At the DFT (PBEsol) level, NiZn$_{5}$O$_{6}$ [No. 156] (remark: another spin order may be lower) shows a magnetic moment per formula unit of 2.01 μB.
At the r²SCAN+rVV10 level, Pd$_{2}$SnRuTe$_{6}$ [No. 166] shows a total magnetic moment per formula unit of 0.00 μB.
According to DFT (r2SCAN), MgRh$_{4}$Al$_{3}$ [No. 139] has a total magnetic moment per formula unit of 0.00 μ_B.
According to r²SCAN+rVV10, Na2Pt2In [P-3m1] has a net moment per formula unit of 0.00 μB.
According to DFT (r2SCAN), CeNiAsN [No. 129] has a net moment of 0.00 μB/formula unit.
According to hybrid DFT (HSE06), LuTiNbO6 [P3] has a total magnetic moment of 0.00 μB per formula unit.
According to vdW-DF-cx, Ag$_{2}$BrCl [No. 38] has a total magnetic moment of 0.00 μB per formula unit.
According to r²SCAN+U+rVV10, MnSnVO6 [P21/c] has a magnetic moment of 4.00 μB/formula unit.
According to DFT (r2SCAN), Sc3Ga5O12 [Ia-3d] has a total magnetic moment of 0.00 μB per formula unit.
At the DFT (PBE) level, SiO2 [I222] shows a magnetic moment of 0.00 μB per formula unit.
At the MS-B86bl level, FeIrNiAl [No. 47] (remark: another spin order may be lower) shows a total spin moment of 3.63 μB/formula unit.
At the DFT (r2SCAN) level, ScHf$_{44}$B$_{90}$ [No. 65] shows a total magnetic moment of 0.00 μB/formula unit.